Within DFT-PBEsol, HgTl₂F₂ [I4/mmm, no. 139] is found to have a unit cell volume (Z = 2) of 237.8 Å³.

Within DFT-r2SCAN, X2 phase yttrium monosilicate is found to have a unit cell volume (Z = 8) of 858.2 Å³.